Computed values

1. Zr2Zn3Ga3 in Pmmm: DFT (r2SCAN) colour CIELAB (L*) 78, colour CIELAB (a*) -3, colour CIELAB (b*) -3, colour CIELAB (C*) 4
2. Ir2Si on Si(111), with segregated Ge: r2SCAN with HSE06 band edges (remark: this method failed its lab check) electron barrier 0.82 eV, hole barrier 0.29 eV